Simulation summary

## hafnium rhodium phosphide (HfRhP) (Pnma)
r2SCAN+SOC results
computed band gap E_g: 0.00 eV

## ordered YTe0.5S0.5 (P63/mmc)
HSE results
ΔH_f: -1.93 eV atom⁻¹

## Cs2CdCl2Br2 (I4/mmm)
DFT-LDA results
frequency of the lowest Γ-point optical mode (negative values denote imaginary frequencies): 40.39 cm-1
orientationally averaged electronic relative permittivity ε_r,∞: 3.376
orientationally averaged refractive index in the long-wavelength limit: 1.837
birefringence (n_e − n_o): 0.004

## TiRuIrGa intermetallic (F-43m), holes
HSE06 + spin-orbit coupling results
maximum S²σ/τ at room temperature: 4.9 ×10¹⁰ W/(m K² s)
maximum S²σ/τ at 600 K: 16 ×10¹⁰ W/(m K² s)
maximum S²σ/τ at 900 K: 31 ×10¹⁰ W/(m K² s)

## AlZnAsS (R3m), holes
HSE06 + spin-orbit coupling results
maximum S²σ/τ at room temperature: 6.4 ×10¹⁰ W/(m K² s)
maximum S²σ/τ at 600 K: 21 ×10¹⁰ W/(m K² s)
maximum S²σ/τ at 900 K: 39 ×10¹⁰ W/(m K² s)

## ErTiGe (P4/nmm)
r²SCAN results
average Bader volume of Er: 17.7 Å³
average Bader volume of Ti: 14.3 Å³
average Bader volume of Ge: 29.4 Å³

## brannerite-type manganese metavanadate (C2/m)
r2SCAN+U results
hull distance: 0.0 meV atom⁻¹
calculated density: 4.13 g/cm³

## cesium thallium gadolinium fluoride (Cs2TlGdF6) (Fm-3m)
r²SCAN results
electron density-of-states effective mass: 30 m0
effective density of states at the conduction band edge at room temperature: 4e+21 cm^-3
energy separation to the next conduction band of the same spin: 0.14 eV
energy of the opposite-spin conduction band minimum above the CBM: 0.23 eV
hole effective mass m_h*: 1.0 m0
hole DOS effective mass: 1.5 m0

## Ba7ZrB6O18 (R-3), La_Ba, 3a (0, 0, 0)
r2SCAN with HSE06 band edges results
remark: further charges may be stable
(+1/0) thermodynamic transition level above the valence band edge: 4.36 eV
(+1/0) thermodynamic transition level below the conduction band edge: 1.39 eV

## La (001)/Sr-terminated SrHfO3 (010)
r2SCAN+rVV10 results
interface distance d_int: 2.61 angstrom

## Ba2IrPtAl4 intermetallic (Amm2)
r²SCAN results
L*: 73
CIELAB a*: 2
CIELAB b* (+ yellow, − blue): 12
CIELAB chroma C*: 12

## PbSi2C2 (R3m)
HSE results
remark: doubtful: it includes the strain energy of another functional's geometry
ΔH_f: 0.53 eV atom⁻¹

## HfO2 (210) [Pca21]/ZnGeN2 (010) [Pna21] junction
r2SCAN+rVV10 results
W_sep: 1.95 J/m^2
minimum atom–atom distance between film and substrate: 1.81 angstrom
dipole-induced potential shift at the interface: -0.484 eV

## RbOsHBr6 (P1)
HSE results
computed smallest direct gap: 1.55 eV

## indium monotelluride (InTe), freestanding sheet
r²SCAN results
remark: without LO-TO splitting
highest phonon wavenumber at q = 0 (without LO–TO splitting): 204 cm-1

## cesium indium fluoride (Cs2InF5) (P4/mmm), under biaxial strain of -1.5% in the (001) plane
RS-DDH results
computed smallest valence-to-conduction band gap at the same k-point: 9.794 eV

## Ti2MoFe6 intermetallic (P63/mmc)
r²SCAN results
magnetic moment per atom: 1.40 Bohr magnetons per atom

## rhodium tin telluride (Rh2SnTe) (P21/c)
r²SCAN results
mean Bader charge on rhodium atoms: -0.43 e
mean Bader charge on tin atoms: 0.67 e
mean Bader charge on tellurium atoms: 0.19 e

## PrPd2Al intermetallic (Pnma)
r²SCAN results
remark: metallic, and in good metals electrons carry most of the heat
B/G: 3.18
longitudinal speed of sound: 4.22 km s⁻¹
shear-wave speed c_s: 1.99 km s⁻¹
average elastic wave velocity v_m: 2.24 km s⁻¹
Θ_D: 247 K
minimum lattice contribution to the thermal conductivity: 0.63 W m⁻¹ K⁻¹

## skutterudite Ir2Sn3S3
r²SCAN results
electron density-of-states effective mass: 3.2 m0
effective density of states at the conduction band edge at room temperature: 1.5e+20 cm^-3
splitting between the lowest and second-lowest conduction bands: 0.00 eV
hole effective mass m_h*: 0.19 m0
hole DOS effective mass: 0.18 m0
effective density of states for holes at room temperature: 1.9e+18 cm^-3

## MgSi4 (I4/m)
GGA-PBEsol results
c-axis resistivity scaling figure of merit (ρ_0λ): 6.004 10⁻¹⁶ Ω m²

## yttrium iron cobalt silicide (Y2FeCo3Si4) (P-4m2)
r²SCAN results
L*: 70
CIELAB a*: 6
CIELAB b* (+ yellow, − blue): 2
CIELAB chroma C*: 6

## Th3P4-type Np3As4 (I-43d), Ti substituting for Np, 8.33% Ti
GGA-PBEsol results
lattice parameter a: 8.305 angstrom
mean distance between the dopant and its 8 nearest neighbours: 2.775 angstrom
per-atom volume change ΔV/V_0: -1.722 %

## SnNaF2Cl (P21/m)
GGA-PBEsol results
remark: doubtful
reciprocal of the direction-averaged inverse hole effective mass: 1.463 m0